We ran CHGNet 0.3.0 (machine-learned potential) on Sc3CoPt2 [P4/mmm] and found that its volume of the conventional unit cell (6 atoms) is 102.7 Å³.
We ran DFT-r2SCAN on AgMgAuHfO4 [Pmma] and found that its unit-cell volume (Z = 2) is 216.0 Å³.
We ran DFT-PBEsol on Cd2Zn2SeS3 [C2] and found that its unit-cell volume is 360.6 Å³ and its number of atoms in the cell is 16.
When Cu3CdZn2Te6 [P3m1] is calculated with DFT-r2SCAN, the volume of the conventional unit cell is 332.1 Å³ and the number of atoms in the cell is 12.
When GeSiCSn [P3m1] is calculated with DFT-r2SCAN, the cell volume (4 atoms) is 73.88 Å³ and the volume per atom is 18.47 Å³.
When Ti2CoZn2 [I4/mmm] is calculated with DFT-r2SCAN, the conventional cell volume is 143.4 Å³ and the number of formula units Z is 2.
We ran DFT-PBEsol on HgZn3Te4 [P3m1] and found that its unit-cell volume is 235.1 Å³ and its number of atoms in the cell is 8.
We ran PET-OMat-S (machine-learned potential) on LiCuAl2Se4 [I-42m] and found that its cell volume V is 361.8 Å³ and its number of atoms in the cell is 16.